{"formula": "MgPb2SnTe3S", "sg": "Pm", "xc": "HSE06", "remark": "doubtful: the cell and its end members may not have kept one structure", "energy of mixing ΔE_mix (reference states: MgPb2SnTe4 and MgPb2SnS4, both in space group P2/m) [meV/atom]": 9.217}